DFT results

Within r2SCAN+rVV10, Ca4Bi2O in I4/mmm is found to have a % change in a per 1% change in cell volume of 0.31 and a relative change in cell parameter c (%) for a relative volume change of 1% of 0.37.
TiVMoRu in F-43m was studied in GGA-PBEsol, where its lowest zone-centre optic mode frequency (negative when imaginary) equals 208.6 1/cm, its electron-phonon coupling strength λ equals 0.430 and its electron mean free path λ (300 K) equals 6.590 nm.